Calculated properties

Q: What does r2SCAN give for As5CuHgSi3 (space group P1)?
A: The conduction-band density of states effective mass is 0.18 mₑ, the electron effective mass in the lightest direction is 0.10 mₑ, the maximum directional electron effective mass is 0.35 mₑ, the splitting between the lowest and next conduction bands at the conduction band minimum is 1.45 eV, the DOS effective mass md* for holes is 0.52 mₑ and the smallest principal effective mass of holes is 0.13 mₑ.

Task: estimate the r2SCAN+rVV10 result for Br2NbS2 (space group P-1).
Answer: conduction-band density of states effective mass 2.95 mₑ, electron effective mass in the lightest direction 0.71 mₑ, maximum directional electron effective mass 14.3 mₑ, splitting between the lowest and next conduction bands at the conduction band minimum 0.63 eV, DOS effective mass md* for holes 5.02 mₑ and smallest principal effective mass of holes 1.34 mₑ

Q: What does r2SCAN+rVV10 give for CuITe2 (space group P2_1/c)?
A: The conduction-band density of states effective mass is 1.48 mₑ, the electron effective mass in the lightest direction is 0.72 mₑ, the maximum directional electron effective mass is 3.53 mₑ, the splitting between the lowest and next conduction bands at the conduction band minimum is 0.55 eV, the DOS effective mass md* for holes is 5.31 mₑ and the smallest principal effective mass of holes is 1.09 mₑ.

Task: estimate the r2SCAN result for La3Na3S8Sn2 (space group R3m).
Answer: conduction-band density of states effective mass 0.48 mₑ, electron effective mass in the lightest direction 0.43 mₑ, maximum directional electron effective mass 0.57 mₑ, splitting between the lowest and next conduction bands at the conduction band minimum 0.15 eV, DOS effective mass md* for holes 0.26 mₑ and smallest principal effective mass of holes 0.26 mₑ

Q: What does r2SCAN+rVV10 give for demicheleite-(Cl) (BiClS)?
A: The conduction-band density of states effective mass is 1.09 mₑ, the electron effective mass in the lightest direction is 0.31 mₑ, the maximum directional electron effective mass is 1.71 mₑ, the splitting between the lowest and next conduction bands at the conduction band minimum is 0.49 eV, the DOS effective mass md* for holes is 1.54 mₑ and the smallest principal effective mass of holes is 0.55 mₑ.

Q: What does r2SCAN+rVV10 give for CaCsI3 (space group P6_3/mmc)?
A: The conduction-band density of states effective mass is 0.81 mₑ, the electron effective mass in the lightest direction is 0.48 mₑ, the maximum directional electron effective mass is 1.17 mₑ, the splitting between the lowest and next conduction bands at the conduction band minimum is 0.78 eV, the DOS effective mass md* for holes is 1.20 mₑ and the smallest principal effective mass of holes is 0.94 mₑ.

Q: What does r2SCAN give for ThTeO5 (space group C2/c)?
A: The conduction-band density of states effective mass is 0.52 mₑ, the electron effective mass in the lightest direction is 0.41 mₑ, the maximum directional electron effective mass is 0.76 mₑ, the splitting between the lowest and next conduction bands at the conduction band minimum is 1.80 eV, the DOS effective mass md* for holes is 2.90 mₑ and the smallest principal effective mass of holes is 1.81 mₑ.

Q: What does r2SCAN+rVV10 give for I2PbY2 (space group P-3m1)?
A: The conduction-band density of states effective mass is 1.09 mₑ, the electron effective mass in the lightest direction is 0.26 mₑ, the maximum directional electron effective mass is 0.95 mₑ, the splitting between the lowest and next conduction bands at the conduction band minimum is 1.88 eV, the DOS effective mass md* for holes is 1.67 mₑ and the smallest principal effective mass of holes is 0.54 mₑ.

Task: estimate the r2SCAN+rVV10 result for ordered CuI0.5Cl0.5 (space group P-3m1).
Answer: conduction-band density of states effective mass 0.27 mₑ, electron effective mass in the lightest direction 0.27 mₑ, maximum directional electron effective mass 0.28 mₑ, splitting between the lowest and next conduction bands at the conduction band minimum 1.48 eV, DOS effective mass md* for holes 2.88 mₑ and smallest principal effective mass of holes 0.84 mₑ

Task: estimate the r2SCAN result for FeMo2S4 (space group C2/c).
Answer: conduction-band density of states effective mass 3.96 mₑ, electron effective mass in the lightest direction 2.34 mₑ, maximum directional electron effective mass 4.85 mₑ, splitting between the lowest and next conduction bands at the conduction band minimum 0.40 eV, DOS effective mass md* for holes 1.61 mₑ and smallest principal effective mass of holes 0.85 mₑ

Q: What does r2SCAN give for tetragonal AuCsI3?
A: The conduction-band density of states effective mass is 1.635 mₑ, the electron effective mass in the lightest direction is 0.184 mₑ, the splitting between the lowest and next conduction bands at the conduction band minimum is 2.26 eV, the DOS effective mass md* for holes is 1.488 mₑ, the smallest principal effective mass of holes is 0.192 mₑ and the largest principal effective mass of holes is 5.602 mₑ.

Task: estimate the r2SCAN+D4 result for 3R-CCl2Lu2.
Answer: conduction-band density of states effective mass 2.72 mₑ, smallest splitting between the lowest and next conduction bands near the conduction band minimum 3.47 eV, electron effective mass in the lightest direction 0.34 mₑ, maximum directional electron effective mass 46.15 mₑ, splitting between the lowest and next conduction bands at the conduction band minimum 3.55 eV and DOS effective mass md* for holes 5.11 mₑ

Q: What does r2SCAN+rVV10 give for HfPtSn (space group F-43m)?
A: The conduction-band density of states effective mass is 1.75 mₑ, the electron effective mass in the lightest direction is 0.75 mₑ, the maximum directional electron effective mass is 0.751 mₑ, the splitting between the lowest and next conduction bands at the conduction band minimum is 0.80 eV, the DOS effective mass md* for holes is 2.52 mₑ and the smallest principal effective mass of holes is 0.639 mₑ.

Q: What does r2SCAN+rVV10 give for BaN2Si (space group Cmce)?
A: The conduction-band density of states effective mass is 2.40 mₑ, the electron effective mass in the lightest direction is 0.78 mₑ, the maximum directional electron effective mass is 1.13 mₑ, the splitting between the lowest and next conduction bands at the conduction band minimum is 0.40 eV, the DOS effective mass md* for holes is 1.24 mₑ and the smallest principal effective mass of holes is 0.67 mₑ.

Q: What does r2SCAN+rVV10 give for Br7CsSb2 (space group I4/mmm)?
A: The conduction-band density of states effective mass is 0.87 mₑ, the electron effective mass in the lightest direction is 0.14 mₑ, the maximum directional electron effective mass is 12.63 mₑ, the splitting between the lowest and next conduction bands at the conduction band minimum is 0.05 eV, the DOS effective mass md* for holes is 0.36 mₑ and the smallest principal effective mass of holes is 0.06 mₑ.

Task: estimate the r2SCAN+rVV10 result for ordered MnSe0.8S0.2 (space group R-3m).
Answer: conduction-band density of states effective mass 3.21 mₑ, electron effective mass in the lightest direction 1.22 mₑ, maximum directional electron effective mass 3.48 mₑ, splitting between the lowest and next conduction bands at the conduction band minimum 0.05 eV, DOS effective mass md* for holes 0.83 mₑ and smallest principal effective mass of holes 0.32 mₑ

Task: estimate the r2SCAN+rVV10 result for BaS2Sn (space group P2_1/c).
Answer: conduction-band density of states effective mass 2.36 mₑ, electron effective mass in the lightest direction 0.22 mₑ, maximum directional electron effective mass 1.70 mₑ, splitting between the lowest and next conduction bands at the conduction band minimum 0.25 eV, DOS effective mass md* for holes 1.67 mₑ and smallest principal effective mass of holes 0.62 mₑ

Q: What does r2SCAN+D4 give for GaSeCl (space group Pnnm)?
A: The conduction-band density of states effective mass is 0.35 mₑ, the smallest splitting between the lowest and next conduction bands near the conduction band minimum is 0.33 eV, the electron effective mass in the lightest direction is 0.21 mₑ, the maximum directional electron effective mass is 0.57 mₑ, the splitting between the lowest and next conduction bands at the conduction band minimum is 0.54 eV and the DOS effective mass md* for holes is 5.65 mₑ.

Task: estimate the r2SCAN result for TlIn3Br4 (space group Pmm2).
Answer: conduction-band density of states effective mass 0.43 mₑ, electron effective mass in the lightest direction 0.18 mₑ, maximum directional electron effective mass 0.38 mₑ, splitting between the lowest and next conduction bands at the conduction band minimum 0.99 eV, DOS effective mass md* for holes 0.51 mₑ and smallest principal effective mass of holes 0.18 mₑ